Task: estimate the DFT-r2SCAN result for BiMg2O2(PO4) (space group Pnma).
Answer: frequency of the most intense IR-active phonon 964 cm-1, maximum IR mode intensity 915 km/mol, total integrated IR intensity 6715 km/mol and highest polar longitudinal optical phonon frequency 1148 cm-1